La3Ta2N5Se2 (I4/mmm) | r2SCAN meta-GGA | mean La Bader volume: 19.2 Å^3 | mean Ta Bader volume: 9.9 Å^3 | mean N Bader volume: 13.4 Å^3 | mean Se Bader volume: 29.4 Å^3